{"formula": "CoNi2Pt7", "sg": "P2/m", "xc": "r2SCAN meta-GGA", "unit-cell volume (10 atoms) [Å³]": 142.1}
{"formula": "tetragonal Cd4ZnSeTe4", "sg": "I-4m2, No. 119", "xc": "PET-OMAD-S (machine-learned potential)", "unit-cell volume [Å³]": 633.8, "number of formula units Z": 2}
{"formula": "tetragonal Co3Cu", "sg": "I4/mmm, No. 139", "xc": "MACE-MPA-0 (machine-learned potential)", "unit-cell volume (8 atoms) [Å³]": 89.57, "volume per atom [Å³]": 11.20}
{"formula": "Hg2Be3S2Se3", "sg": "R3m", "xc": "PET-OMat-S (machine-learned potential)", "unit-cell volume (hexagonal axes, 30 atoms) [Å³]": 624.7}
{"formula": "β-quartz SiO2", "xc": "r2SCAN meta-GGA", "unit-cell volume [Å³]": 123.0, "number of formula units Z": 3}
{"formula": "monoclinic InB", "sg": "C2/m, No. 12", "xc": "r2SCAN meta-GGA", "unit-cell volume (144 atoms) [Å³]": 2520, "volume per atom [Å³]": 17.50}
{"formula": "Al4GeO8", "sg": "C2/m", "xc": "DFT-LDA", "unit-cell volume (26 atoms) [Å³]": 250.7}
{"formula": "orthorhombic Ba5Ti3O11", "sg": "Imm2, No. 44", "xc": "r2SCAN meta-GGA", "unit-cell volume [Å³]": 555.2, "number of formula units Z": 2, "volume per atom [Å³]": 14.61}